Calculated properties

[r²SCAN] Ti3RhN in Pm-3m: conventional cell volume = 67.50 Å³, number of formula units Z = 1, volume per atom = 13.50 Å³
[r2SCAN+U] tetragonal SrCeTi2O6 in I-42m: conventional cell volume = 240.8 Å³, number of atoms in the cell = 20
[LDA] TiHf2TaSe8 in P2/m: conventional cell volume = 262.1 Å³, number of formula units Z = 1
[GGA-PBEsol] InPbGaF6 in P312: conventional cell volume (9 atoms) = 165.1 Å³
[r²SCAN] hexagonal La3TaAs5 in P6_3/mcm: conventional cell volume = 422.1 Å³, number of formula units Z = 2
[GGA-PBE] orthorhombic ScAlSi in Cmcm: conventional cell volume (12 atoms) = 208.2 Å³, volume per atom = 17.35 Å³
[GGA-PBEsol] cubic MnRhCoAl in F-43m: conventional cell volume = 196.1 Å³, number of formula units Z = 4
[SevenNet-0 (machine-learned potential)] RbNa2Au3BiAs in R3m (remark: doubtful: it relaxed to a cell whose proportions differ from the given one's by over 8%): conventional cell volume (hexagonal axes) = 675.5 Å³, number of atoms in the cell = 24, volume per atom = 28.14 Å³
[r2SCAN+D3(BJ)-ATM+SOC] HfZrCSb in P-6m2: conventional cell volume (8 atoms) = 140.1 Å³
[GGA-PBEsol] tetragonal CdCu2SiSe4 in I-42m: conventional cell volume (Z = 2) = 350.6 Å³
[GGA-PBEsol] trigonal RaInO6I in P312: conventional cell volume (9 atoms) = 149.9 Å³
[r2SCAN+rVV10] monoclinic GeSeS3 in Pc: conventional cell volume = 2052 Å³, number of atoms in the cell = 80
[r²SCAN] cubic YScCuIn in F-43m: conventional cell volume = 352.5 Å³, number of formula units Z = 4
[r2SCAN+D3(BJ)] La4Sb2S3 in P-3m1: conventional cell volume = 286.1 Å³, number of formula units Z = 1
[optB88-vdW] rhombohedral La2Se3 in R-3c: conventional cell volume (hexagonal axes) = 1016 Å³, number of atoms in the cell = 30, volume per atom = 33.88 Å³
[GGA-PBEsol] orthorhombic Rh5Mg in Cmmm: conventional cell volume (Z = 2) = 166.6 Å³